Simulation summary

r2SCAN predicts that KLiZn₂As₂ (potassium lithium zinc arsenide) (P6̄m2) has a volume of 23.0 Å^3/atom. r2SCAN gives TiTaH₃ (titanium tantalum hydride) (P4/nmm) a crystallographic density D_x of 9.16 g/cm^3, an energy relative to competing phases of 11 meV atom⁻¹, an E_coh per atom of 4.33 eV atom⁻¹ and a total density of states (TDOS) at E_F of 0.20 per eV per atom. r2SCAN+rVV10 predicts that In₁₃N₃ (indium nitride) (P3m1) has a crystallographic density D_x of 7.17 g/cm^3, an E_coh per atom of 3.05 eV atom⁻¹ and a total density of states (TDOS) at E_F of 0.27 per eV per atom. a calculation of effective masses (r2SCAN on HSE06+D3's structure, without spin-orbit coupling) predicts that Pb₃Se₂Br₂ (R3̄m) has an avg. m_h* of 0.42 m₀, an electron effective mass for density of states calculations of 0.33 m₀, a minimum directional electron effective mass of 0.20 m₀, an electron effective mass in the heaviest direction of 1.17 m₀, an energy separation to the next conduction band at the CBM of 1.36 eV and a density of states effective mass of holes m_dh of 0.43 m₀. PBE+D3 gives RbO₂ (rubidium oxide) (I4/mmm) a bulk modulus B_0 of 18 GPa. r2SCAN+rVV10 gives K2NaGaP2 (Ibam) a net magnetic moment μ of 0.00 μB/atom. r2SCAN gives intermetallic CaLa₂Al (Cmcm) a volume of 31.2 Å^3/atom. r2SCAN+rVV10 predicts that Cs₃K₃Gd₂Cl₁₂ (cesium potassium gadolinium chloride) (P1) (remark: the magnetic order is undecided) has a net magnetic moment μ of 0.70 μB/atom. G0W0@r2SCAN gives KPO3 (P212121) a theoretical direct–fundamental quasiparticle gap difference (G₀W₀, electron–hole interaction neglected) of 0.03 eV. r2SCAN gives Sr3InN (Pm-3m) a formation energy of -0.59 eV atom⁻¹. r2SCAN+rVV10 predicts that AgGaCl₅ (silver gallium chloride) (C2/m) has a formation energy of -1.01 eV atom⁻¹. r2SCAN predicts that KNbB2O6 (Cc) has a theoretical electronic band gap of 3.94 eV. r2SCAN predicts that olivine-type Mg₂SiS₄ has a crystallographic density D_x of 2.43 g/cm^3, an energy relative to competing phases of -44 meV atom⁻¹ and an E_coh per atom of 4.17 eV atom⁻¹. HSE06 gives KBeF₃ (potassium beryllium fluoride) (Cmc2₁) a theoretical smallest direct gap of 9.30 eV. r2SCAN+rVV10 gives K₂NiH₆ (potassium nickel hydride) (Fm3̄m) a crystallographic density D_x of 1.96 g/cm^3, an energy relative to competing phases of -56 meV atom⁻¹ and an E_coh per atom of 2.59 eV atom⁻¹. HSE06 gives Sn₃Mo₄Te₈Cl₆ (P312) a theoretical electronic band gap of 1.26 eV. r2SCAN gives In(OH)3 (R-3) a formation energy of -1.37 eV atom⁻¹. In the lab, In(OH)3 (Im-3) shows a formation enthalpy of -1.33 eV/atom (298 K). PBEsol with the coupling to phonons gives PdSb₅ (palladium antimonide) (P3̄m1) an electronic specific heat coefficient γ of 14.42 mJ/(mol K²). PBEsol predicts that B2 MgAg (Pm-3m) (+0.8% biaxial strain in the (110) plane) has a room-temperature resistivity of 3.9 μΩ cm. Measurements on unstrained MgAg (Pm-3m) find a resistivity of 4.873 μΩ cm. r2SCAN gives Y₃Pt₄Si₄ (yttrium platinum silicide) (Immm) a net magnetic moment μ of 0.00 μB/atom. HSE06 predicts that HSi2O3Br (R3) has a theoretical electronic band gap of 7.17 eV. PET-MAD-S 1.6 (machine-learned potential) predicts that Cd₂HgS₃ (cadmium mercury sulfide) (I4̄m2) has a volume of 25.6 Å^3/atom. r2SCAN gives Li₂InGe (lithium indium germanide) (Fm3̄m) a crystallographic density D_x of 4.88 g/cm^3, an energy relative to competing phases of 93 meV atom⁻¹, an E_coh per atom of 2.62 eV atom⁻¹ and a total density of states (TDOS) at E_F of 0.19 per eV per atom. r2SCAN+rVV10 gives the (100) surface of TiVW2N2 (Imm2) (8.4 Å film) a vacuum work function of 3.94 eV.